{"compound": "YHf2Ta6N10", "space_group": "Pm", "method": "r2SCAN meta-GGA", "volume of the conventional unit cell [Å³]": 223.8, "number of formula units Z": 1}
{"compound": "Au5Cd", "space_group": "No. 155", "method": "r2SCAN meta-GGA", "volume of the conventional unit cell (hexagonal axes) [Å³]": 321.7, "number of formula units Z": 3}
{"compound": "Sr2AlNbO6", "space_group": "No. 123", "method": "r2SCAN meta-GGA", "volume of the conventional unit cell [Å³]": 120.5, "number of formula units Z": 1}
{"compound": "Mg2Zn5S5Te2", "space_group": "R3m", "method": "r2SCAN meta-GGA", "volume of the conventional unit cell (hexagonal axes) [Å³]": 964.5, "number of atoms in the cell": 42, "volume per atom [Å³]": 22.96}
{"compound": "SnPb4S2Te3", "space_group": "No. 8", "method": "r2SCAN-L", "volume of the conventional unit cell (20 atoms) [Å³]": 632.2, "volume per atom [Å³]": 31.61}
{"compound": "CoNi3", "space_group": "P-6m2", "method": "DFT (PBEsol)", "volume of the conventional unit cell [Å³]": 41.60, "number of atoms in the cell": 4}
{"compound": "TiTaCo4Ag2", "space_group": "No. 115", "method": "DFT (PBEsol)", "volume of the conventional unit cell (8 atoms) [Å³]": 103.2}
{"compound": "Sr2TaO3(BO3)", "space_group": "No. 63", "method": "r2SCAN meta-GGA", "volume of the conventional unit cell [Å³]": 556.4, "number of atoms in the cell": 40, "volume per atom [Å³]": 13.91}
{"compound": "NbNiAl", "space_group": "No. 38", "method": "r2SCAN meta-GGA", "volume of the conventional unit cell [Å³]": 337.7, "number of atoms in the cell": 24, "volume per atom [Å³]": 14.07}
{"compound": "Sc2HfInC", "space_group": "P4/mmm", "method": "r2SCAN meta-GGA", "volume of the conventional unit cell [Å³]": 92.30, "number of atoms in the cell": 5}
{"compound": "Hf2ZrTiN2", "space_group": "No. 38", "method": "r2SCAN meta-GGA", "volume of the conventional unit cell [Å³]": 177.4, "number of formula units Z": 2}
{"compound": "Zr2Hf3", "space_group": "R-3m", "method": "DFT (PBEsol)", "volume of the conventional unit cell (hexagonal axes) [Å³]": 322.2, "number of formula units Z": 3}
{"compound": "GaSb", "method": "PET-OMAD-S+D3(BJ) (machine-learned potential)", "volume of the conventional unit cell [Å³]": 219.9, "number of atoms in the cell": 8}
{"compound": "Pt7Pd2", "space_group": "No. 162", "method": "PET-OMat-S (machine-learned potential)", "volume of the conventional unit cell [Å³]": 139.7, "number of atoms in the cell": 9}
{"compound": "cubic Ag2O", "space_group": "Pn-3m", "method": "r2SCAN meta-GGA", "volume of the conventional unit cell (Z = 2) [Å³]": 107.4, "volume per atom [Å³]": 17.91}
{"compound": "PtGe2", "space_group": "No. 225", "method": "r2SCAN+SOC", "volume of the conventional unit cell [Å³]": 216.9, "number of formula units Z": 4}
{"compound": "GeSiC2", "space_group": "No. 115", "method": "DFT (PBEsol)", "volume of the conventional unit cell [Å³]": 44.33, "number of formula units Z": 1}
{"compound": "Cs2MgHgF6", "space_group": "R-3m", "method": "HSEsol", "volume of the conventional unit cell (hexagonal axes) [Å³]": 1042, "number of atoms in the cell": 60}
{"compound": "LuSbN2F2", "space_group": "No. 115", "method": "PET-MAD-S 1.6 (machine-learned potential)", "volume of the conventional unit cell [Å³]": 76.34, "number of formula units Z": 1}
{"compound": "cubic SnO2", "space_group": "No. 205", "method": "r2SCANh", "volume of the conventional unit cell (12 atoms) [Å³]": 131.2}
{"compound": "FeAlTiO5", "space_group": "No. 36", "method": "r2SCAN meta-GGA", "volume of the conventional unit cell (Z = 4) [Å³]": 344.0, "volume per atom [Å³]": 10.75}
{"compound": "Ba4TiAs4", "space_group": "P-43n", "method": "r2SCAN meta-GGA", "volume of the conventional unit cell (72 atoms) [Å³]": 2475, "volume per atom [Å³]": 34.38}
{"compound": "ScCrC2", "space_group": "No. 194", "method": "DFT-LDA", "volume of the conventional unit cell [Å³]": 78.32, "number of atoms in the cell": 8, "volume per atom [Å³]": 9.790}
{"compound": "AlB2N3", "space_group": "No. 186", "method": "DFT-LDA", "volume of the conventional unit cell (12 atoms) [Å³]": 87.06}
{"compound": "CoNi3Cu3", "space_group": "No. 44", "method": "r2SCAN meta-GGA", "volume of the conventional unit cell (14 atoms) [Å³]": 153.1}
{"compound": "WMo3S6Se2", "space_group": "Pm", "method": "PBE+D3(BJ)", "volume of the conventional unit cell [Å³]": 214.9, "number of formula units Z": 1}
{"compound": "NiIr3", "space_group": "No. 166", "method": "r2SCAN meta-GGA", "volume of the conventional unit cell (hexagonal axes, 12 atoms) [Å³]": 161.4}
{"compound": "Na3Sc3Ag6As4P2", "space_group": "P321", "method": "DFT (PBE)", "volume of the conventional unit cell [Å³]": 352.6, "number of formula units Z": 1, "volume per atom [Å³]": 19.59}
{"compound": "Tl2CuSbSe3", "space_group": "No. 198", "method": "r2SCAN+rVV10", "volume of the conventional unit cell [Å³]": 797.4, "number of atoms in the cell": 28}
{"compound": "Sc2In", "space_group": "P63/mmc", "method": "DFT (PBE)", "volume of the conventional unit cell [Å³]": 139.6, "number of formula units Z": 2, "volume per atom [Å³]": 23.27}
{"compound": "Ba2Cu3CmO6", "space_group": "P4/mmm", "method": "r2SCAN+U", "volume of the conventional unit cell [Å³]": 180.2, "number of atoms in the cell": 12}
{"compound": "RbAc2PaS6", "space_group": "No. 146", "method": "r2SCAN+rVV10", "volume of the conventional unit cell (hexagonal axes) [Å³]": 945.9, "number of formula units Z": 3}